Simulation summary

Ti3Au3Zn3Al2Ga [P-1], P-1 order with 44% unlike pairs by r2SCAN+SOC → density of states within about 0.4 eV of the Fermi level 0.548 states/eV per atom
VFeSb [P63/mmc], -3% uniaxial strain along [1-100] by optB86b-vdW (remark: doubtful) → net moment 0.1 μB per atom
tetragonal Al1 B2 Mo2 [I4̄m2, tetragonal] by r²SCAN → shear modulus 170 GPa, Young's modulus 417 GPa
trigonal Al1 Ga5 N2 P4 [P3m1, trigonal], +1.6% biaxial strain in the (11-20) plane by SG4 → lowest optical phonon at the zone centre (negative if imaginary) 48.79 cm⁻¹
tetragonal Co1 Cr4 Ir3 [I4/mmm, tetragonal] by r2SCAN + SOC → orbital moments (spins along a, Co) 0.064 μB, orbital moments (spins along b, Cr) 0.028 μB
orthorhombic Ag6 Au5 Bi1 [Cmmm, orthorhombic] by r²SCAN → mean Bader basin volume (Ag) 16.6 Å³, mean Bader basin volume (Au) 19.8 Å³, mean Bader basin volume (Bi) 22.1 Å³
orthorhombic Cl2 O2 W1 [Pmc2₁, orthorhombic], N on the O site (NO), site 2a at 0 0.49 0.48, in equilibrium with the phases into which the crystal would decompose by r2SCAN+rVV10 with HSE06 band edges → formation energy with Fermi level at valence band top (charge +1) 1.57 eV, formation energy with Fermi level at valence band top (charge 0) 3.03 eV, formation energy with Fermi level at valence band top (charge -1) 4.57 eV
orthorhombic Ba1 Ho2 Ni1 O5 [Immm, orthorhombic] by r2SCAN+U → free path beyond which half of the heat is carried at 300 K by the Boltzmann equation in r2SCAN+U 10.8 nm, share of the heat-carrying phonons' scattering that is by four-phonon collisions at 300 K by the Boltzmann equation in r2SCAN+U 10.0 %
CsGaSe₂-mC64 by r2SCAN+rVV10 → shear modulus 13.3 GPa, Young's modulus 34.4 GPa, Poisson ratio 0.29, density 4.75 g/cm³, hydrostatic bulk modulus 27.7 GPa, universal anisotropy index 0.79
tetragonal In1 Sr4 Zn1 [P4/mmm, tetragonal] by MS0 → density of states within about 0.2 eV of the Fermi level 0.813 states/eV per atom
Ru2Ga2Al [I4/mmm] by r²SCAN → net moment 0.0 μB per atom
LaNiCu2 [R3m] by r²SCAN → resistivity times mean free path, ρλ (in the basal plane) 14.18 10⁻¹⁶ Ω m², resistivity times mean free path, ρλ (along c) 27.67 10⁻¹⁶ Ω m²
Cd4TeSe3 [R3m] by r2SCAN+rVV10 shifted to the HSE06 gap → refractive index at long wavelengths 2.57, electronic permittivity 6.61, refractive index at 589 nm 2.77, birefringence at long wavelengths 0.000, birefringence at 589 nm 0.018, onset of direct absorption at 1 per μm 1.10 eV
trigonal Ca1 La2 Te3 [P3̄m1, trigonal], +3.6% shear strain between [0001] and [1-100] by GGA-PBEsol → lowest optical phonon at the zone centre (negative if imaginary) 69.73 cm⁻¹
tetragonal Nb1 Ru1 Ta6 [I4/mmm, tetragonal] by r²SCAN → shear modulus 72.7 GPa, Young's modulus 196 GPa, Poisson ratio 0.35, density 15.4 g/cm³, hydrostatic bulk modulus 216 GPa, universal anisotropy index 0.05
hexagonal As1 Cu1 Sr1 [P6₃/mmc, hexagonal] by HSE06 + SOC → undoped carriers of each sign (300 K) 1.3e+15 per cm³, undoped carriers of each sign (600 K) 4.5e+17 per cm³, undoped carriers of each sign (900 K) 4.4e+18 per cm³